Task: estimate the HSE06 result for SrCaU2O8 (C2/m).
Answer: calculated least direct gap 3.69 eV

Task: estimate the r²SCAN result for RbMnOsO6 (P312).
Answer: volume 15 Å³ per atom

Q: What does r²SCAN give for BaRh3P2 (C2/m)?
A: The colour CIELAB (L*) is 77, the colour CIELAB (a*) is -1, the colour CIELAB (b*) is 5 and the colour CIELAB (C*) is 6.

Q: What does r²SCAN+rVV10 give for Nb3TeI7 (P63mc)?
A: The electron mass (in the ab plane) is 2.1 m_e and the electron mass (along c) is 0.85 m_e.

Q: What does r²SCAN+rVV10 give for the Ga3SeS2 (20-1) surface (C2/m)?
A: The surface energy is 0.1 J/m².

Q: What does r²SCAN+rVV10 with HSE06 band edges give for N on Se's site in zinc-blende CdSe (F-43m) (in the growth that favours it most) (remark: further charges may be stable)?
A: The formation energy with Fermi level in mid gap is 3.04 eV.

Task: estimate the r²SCAN result for HfTiCo2Sb2 (Pm).
Answer: nearest neighbours (Co–Sb) 2.50 Å, nearest neighbours (Ti–Co) 2.51 Å and nearest neighbours (Hf–Co) 2.59 Å

Q: What does r²SCAN give for CaCu6O8 (Fm-3m)?
A: The bulk modulus is 141 GPa.